With r2SCAN meta-GGA, we obtain for Te replacing Si at the interface between C49-TiSi2(131) and Si(111) (1.3×10¹⁴ per cm²) (remark: an idealized interface; this method failed its lab check) an energy on the substitutional site in the interior of Si relative to the main interface site of 2.15 eV, a relative energy ΔE (Si site, Si atomic layer 6, main interface site = 0) of 1.89 eV, an energy for Si-site substitution in the third atomic layer of Si with respect to the main interfacial site of 0.37 eV, an energy on the substitutional site in the first atomic layer of Si relative to the main interface site of 0.00 eV, a ΔE (Si-substitutional, 1st atomic layer of C49-TiSi2, vs. main interface site) of 0.36 eV and a ΔE(X_Si, bulk C49-TiSi2), referenced to the main interface site of 2.33 eV. With HSE06 hybrid DFT, we obtain for Sc in place of Ti at the interface of C49-TiSi2(021) on Si(110) (1.19×10¹⁴ per cm²) (remark: the contact is strongly strained; an idealized interface; the same calculation in r2SCAN failed its lab check) an energy relative to the main interface site for substitution of Ti in the 3rd atomic layer of C49-TiSi2 of 0.00 eV and a ΔE(X_Ti, bulk C49-TiSi2), referenced to the main interface site of 0.88 eV. Calculations on Ag(111) contact on Si(111) with interfacial Si replaced by C (1.95×10¹⁴ per cm²) with HSE06 hybrid DFT (remark: an idealized interface; the same calculation in r2SCAN failed its lab check) yield an energy on the substitutional site in the interior of Si relative to the main interface site of 0.16 eV and an energy for Si-site substitution in the third atomic layer of Si with respect to the main interfacial site of 0.00 eV.